DFT results

Compound & Space group & System & Functional & Result & experiment \\
\hline
FNa2O2Ti & C2/m & - & r2SCAN+U & average net Bader charge per Na atom 0.87 e; average net Bader charge per Ti atom 2.00 e; average net Bader charge per O atom -1.43 e; average net Bader charge per F atom -0.89 e & - \\
SrCaCd2O4 & Cmmm & - & r²SCAN & ΔE(VB1–VB2) 0.18 eV & - \\
antifluorite magnesium silicide & - & - & HSE06 & κ_lat (a axis, 300 K, HSE06 BTE) 11.63 W/m-K; κ_L along b at room temperature (BTE, HSE06) 11.63 W/m-K; phonon thermal conductivity along c at room temperature from Boltzmann transport calculations with the HSE06 hybrid functional 11.63 W/m-K; phonon mean free path at which the normalized cumulative κ_L reaches 0.5 (BTE with HSE06, T = 300 K) 26.3 nm; average lattice thermal conductivity without isotope scattering at room temperature from the Boltzmann transport equation using HSE06 12.48 W/m-K; four-phonon scattering fraction for heat-carrying phonons at room temperature (BTE, HSE06) 7.9 % & thermal conductivity = 8 W/(m K), thermal conductivity = 7.9 W/(m K) (antifluorite, lattice part) \\
Nb4AlC3 & P63/mmc & - & r²SCAN & bulk resistivity times mean free path along the axis where the product is largest 36.7 ×10⁻¹⁶ Ω m² & - \\
LaO8V2Y(101) surface & I-4m2 & La termination above 2 O, from the bulk band edges & HSE06 & surface electron affinity χ 1.40 eV & - \\
Cu2HgS4Sn & Pmn21 & - & r²SCAN & Cu 3d projected DOS at the Fermi level (states/eV per Cu atom) 0.006; Hg 5d projected DOS at the Fermi level (states/eV per Hg atom) 0.00; Sn 5s projected DOS at the Fermi level (states/eV per Sn atom) 0.00; Sn 5p projected DOS at the Fermi level (states/eV per Sn atom) 0.00; S 3p projected DOS at the Fermi level (states/eV per S atom) 0.003 & - \\
AlGaLaZn2 & Imm2 & - & r²SCAN & bulk modulus B_0 80 GPa & - \\
rosiaite-type lead metaantimonate & - & evaluated at temperature T = 300 K & r²SCAN & cubic force at classical thermal amplitudes (% of harmonic) 13; 100 × τ_4ph⁻¹/τ_total⁻¹ for heat-carrying modes 14; percentage of κ_lat carried by phonon coherences 4 & - \\